Computed values

With PET-OMat-S (machine-learned potential), we obtain for BaZrNi10 (space group P6/mmm) a unit-cell volume (Z = 1) of 165.8 Å³.
Calculations on monoclinic Ru<sub>2</sub>GeSi (space group P2<sub>1</sub>) with DFT (PBEsol) yield a unit cell volume of 108.0 Å³, a number of formula units Z of 2 and a volume per atom of 13.49 Å³.